Computed values

Formula & Space group & Method & Permittivity at 633 nm (ε1) & Permittivity at 633 nm (ε2) \\
\hline
ZrAl3-type Pd3In & I4/mmm & r2SCAN meta-GGA & -13 & 22 \\
tetragonal InZrTe & No. 129 & r2SCAN meta-GGA & 7.9 & 10 \\
rhombohedral AgZnAl₂ & No. 160 & r2SCAN meta-GGA & -37 & 30 \\
tetragonal ZrPt₂Ag & No. 123 & r2SCAN meta-GGA & 19 & 18 \\
SrMgNiGa & R3m & r2SCAN meta-GGA & -1.9 & 9.4 \\
orthorhombic Rh₅Pt₄Zn & No. 47 & r2SCAN meta-GGA & -27 & 26 \\
tetragonal RuAl₅ & No. 140 & r2SCAN meta-GGA & 8.0 & 21 \\
monoclinic CsTlPb & No. 8 & r2SCAN meta-GGA & 7.6 & 11 \\
orthorhombic Mg₆Cu₂Zn & No. 71 & r2SCAN meta-GGA & -28 & 15 \\
BaPtAuIn & R3m & r2SCAN meta-GGA & -6.8 & 8.4 \\
tetragonal TaMn₂Pt & No. 123 & r2SCAN meta-GGA & 11 & 32 \\
tetragonal ScCuGa₅ & No. 123 & r2SCAN meta-GGA & -8.3 & 32 \\
monoclinic Ag₆Au₂Zn & No. 12 & r2SCAN meta-GGA & -17 & 4.9 \\
orthorhombic Ca₆Ag₂Al & No. 69 & r2SCAN meta-GGA & -11 & 5.8 \\
hexagonal Ag₆SnBi & No. 187 & r2SCAN meta-GGA & -12 & 17 \\
tetragonal NbCo₂Ir & No. 123 & r2SCAN meta-GGA & 12 & 51 \\